DFT results

Task: estimate the DFT (r2SCAN) result for orthorhombic Ca3Al4 (Immm).
Answer: net moment 0.00 μB per formula unit

Q: What does DFT (r2SCAN) give for tetragonal TiPd3Zn2 (P4/mmm)?
A: The total spin moment per formula unit is 0.76 μB.

Task: estimate the DFT (r2SCAN) result for monoclinic Nb2Fe2BiSb (Pm).
Answer: magnetic moment 0.00 μB/formula unit

Task: estimate the r²SCAN+rVV10 result for tetragonal Be2TeSe (I-42d).
Answer: total spin moment 0.00 μB/formula unit

Q: What does DFT (r2SCAN) give for orthorhombic CoPtSi (Pnma)?
A: The total magnetic moment per formula unit is 0.00 μB.

Task: estimate the r²SCAN+rVV10 result for tetragonal Sb2RuCoO6 (P4mm) (remark: another spin order may be lower).
Answer: total magnetic moment 3.63 μB/formula unit

Q: What does r²SCAN+U+rVV10 give for trigonal AgFe2I6Cl2 (P-3)?
A: The total spin moment per formula unit is 9.00 μB.

Task: estimate the r²SCAN+U result for monoclinic Na2CrH2F8 (C2/m) (remark: the magnetic order is undecided).
Answer: net magnetic moment per formula unit 2.00 μB